First-principles data

| formula | space group | case | functional | remark | result |
|---|---|---|---|---|---|
| α-SnO | P4/nmm, tetragonal | H-F pair (H_i–F_O) | HSE06 | - | binding energy (positive if they attract) (F_O(+1) + H_i(+1) → F_O–H_i(+2)) -0.01 eV |
| Cs4Cl3F | Cmmm, orthorhombic | - | r2SCAN+rVV10 | - | nearest neighbours (Cs–F) 3.07 Å; nearest neighbours (Cs–Cl) 3.35 Å |
| ordered Rb1.5Na0.5ThS3 | C2/m, monoclinic | - | r2SCAN+rVV10 | - | mean on site force constant (Rb) 37 N/m; mean on site force constant (Na) 25 N/m; mean on site force constant (Th) 194 N/m; mean on site force constant (S) 86 N/m |
| Li2FeVP4O14 | P1, triclinic | - | r2SCAN+U | - | site moments (Fe) 4.05 μB; site moments (V) -1.55 μB |
| SrSeO3 | Pnma, orthorhombic | electrons | r2SCAN+SOC | - | Seebeck coefficient at 300 K (doping 1e+18 per cm³) -718 μV/K; Seebeck coefficient at 300 K (doping 1e+19 per cm³) -520 μV/K; Seebeck coefficient at 300 K (doping 1e+20 per cm³) -321 μV/K; Seebeck coefficient at 300 K (doping 1e+21 per cm³) -123 μV/K |
| GaHTe | Cm, monoclinic | - | r2SCAN+rVV10 | - | electron mass within layers 0.28 m_e; electron density of states mass 1.1 m_e; effective density of conduction states at 300 K 2.7e+19 per cm³; distance to the next conduction band 0.77 eV; hole mass 2.0 m_e; hole mass within layers 2.2 m_e |
| BaCs2P4O12 | I-4, tetragonal | - | r2SCAN | - | field gradient Vzz (Cs) -6.60 ×10²¹ V/m²; field gradient's asymmetry (Cs) 0.33; quadrupole coupling size (Cs) 0.547 MHz; highest NQR line (Cs) 0.116 MHz; field gradient Vzz (Ba) -5.80 ×10²¹ V/m²; field gradient's asymmetry (Ba) 0.00 |
| scheelite-type VScO4 | - | substitutional Fe on the Sc site (Fe_Sc) | r2SCAN with HSE06 band edges | further charges may be stable | emission width at 300 K (hole capture at charge -1) 0.49 eV |
| yttrium cobalt germanide Y3Co2Ge7 | Cmmm, orthorhombic | - | r2SCAN | - | electrons per atom (filled shells, Ge 4p) 2.7; band centre from the Fermi level (filled shells, Ge 4p) -3.40 eV |
| barium lanthanum silver sulfide BaLaAgS3 | P2_1/m, monoclinic | - | r2SCAN | - | hole mass (harmonic mean over directions) 0.794 m_e |
| yttrium nitride YN2 | Fm-3m, cubic | - | HSE06 | - | volume 13.8 Å³/atom |
| ordered Mg0.25Cd0.25Hg0.5S | P3m1, trigonal | - | PBEsol | - | lowest optical phonon at the zone centre (negative if imaginary) 22.69 cm⁻¹; mean lattice thermal conductivity at 300 K 2.568 W/(m K); lattice thermal conductivity across the c axis at 300 K 3.272 W/(m K); lattice thermal conductivity along the c axis at 300 K 1.161 W/(m K); mean lattice thermal conductivity at 300 K with a single isotope of each element 2.615 W/(m K) |
| ScZn2Ga intermetallic | Cmcm, orthorhombic | - | r2SCAN | - | states at the Fermi level 0.45 per eV per atom |
| BeSnP2 | P-4m2 | - | HSE06 | - | calculated least direct gap 2.03 eV |
| Sr5Mn5O13 | P4/m | - | r2SCAN+U | - | calculated least direct gap 1.13 eV |
| GePO4F | Pnma, orthorhombic | electrons | HSE06+SOC | - | highest power factor over relaxation time (300 K) 3.1 ×10¹⁰ W/(m K² s); highest power factor over relaxation time (600 K) 8.5 ×10¹⁰ W/(m K² s); highest power factor over relaxation time (900 K) 15 ×10¹⁰ W/(m K² s) |
| Hf2Zr2Mn3 intermetallic | P6/mmm, hexagonal | - | r2SCAN | - | formation energy -0.06 eV/atom |
| D03-ordered AlFe3 | - | substitutional Ag on the Al site (AgAl), 12.5% Ag doping | HSE06 | - | density of states within about 0.4 eV of the Fermi level 0.376 states/eV per atom; spin polarisation near the Fermi level -34.45 %; net spin moment of the cell 64.75 μB; largest spin moment on one atom 2.971 μB |
| potassium tantalum hydride K2TaH7 | C2/c, monoclinic | - | r2SCAN | - | electrons per atom (filled shells, K 3p) 6.0; band centre from the valence band top (filled shells, K 3p) -12.69 eV; electrons per atom (filled shells, Ta 5d) 3.9; band centre from the valence band top (filled shells, Ta 5d) -1.73 eV; electrons per atom (filled shells, H 1s) 1.3; band centre from the valence band top (filled shells, H 1s) -1.93 eV |
| C20H12FeN8Pd | P-1, triclinic | - | r2SCAN+SOC | - | undoped conductivity over relaxation time (best conducting, 900 K) 0.00025 ×10¹⁸ per Ω m s; undoped conductivity over relaxation time (second, 900 K) 0.00018 ×10¹⁸ per Ω m s; undoped conductivity over relaxation time (third, 900 K) 4e-05 ×10¹⁸ per Ω m s |
| rubidium lead plutonium bromide RbPb2PuBr8 | P2/m, monoclinic | - | r2SCAN+rVV10 shifted to the HSE06 gap | - | refractive index at 589 nm (at 25° from c) 1.84; refractive index at 589 nm (at 26° from a) 1.89; refractive index at 589 nm (along b) 1.89 |
| CrMn2Ir intermetallic | Fm-3m, cubic | - | MS-PBEl | doubtful | density of states within about 0.2 eV of the Fermi level 0.344 states/eV per atom; mean Fermi velocity 3.734 10⁵ m/s; spin polarisation near the Fermi level 89.41 %; largest spin moment on one atom 3.672 μB |
| manganese iron boride Mn2FeB2 | P4/mbm, tetragonal | - | r2SCAN | - | largest atomic moment 2.37 μB; magnetisation 1.71 T; size of the spin polarisation at Fermi level 43 %; lead of parallel spins over the best other order 50 meV per magnetic atom |
| TiNbZn6 intermetallic | P4/mmm, tetragonal | - | r2SCAN | - | resistivity times mean free path along worst axis 23.2 ×10⁻¹⁶ Ω m² |
| barium lanthanum silver selenide BaLaAgSe3 | Pnma, orthorhombic | - | r2SCAN+rVV10 | - | volume 27.8 Å³/atom |
| AgGa3 intermetallic | P4/mmm, tetragonal | - | PET-OMat-S (machine-learned potential) | without LO-TO splitting | highest zone-center phonon frequency 144 cm-1 |
| cubic Si(111)/hexagonal MoSe2(0001) interface | - | - | r2SCAN+rVV10 with HSE06 band edges | - | valence offset (film less substrate) 0.27 eV; conduction offset (film less substrate) -0.02 eV |
| scandium gallium arsenide Sc6GaAs2 | P-62m, hexagonal | - | r2SCAN | - | mean Bader charge (Sc) 1.23 e; mean Bader charge (Ga) -2.89 e; mean Bader charge (As) -2.25 e |
| titanium vanadium oxide Ti4V2O9 | Cc, monoclinic | - | r2SCAN+U | - | effective density of valence states at 300 K 2.5e+20 per cm³; distance to the next valence band of its spin 0.00 eV; distance to the valence top of the other spin 0.08 eV |
| sodium praseodymium iron hydride NaPrFeH6 | P3m1, trigonal | - | r2SCAN | - | mean electron effective mass 1.00 m_e |
| VAgNO5 | C2, monoclinic | spin-paired calculation | r2SCAN+U+rVV10 | - | density 4.27 g/cm³ |
| Ca3MgO | Pm-3m | - | r2SCAN | - | elastic constant (C11) 60.2 GPa; elastic constant (C12) 36.0 GPa; elastic constant (C44) 44.2 GPa |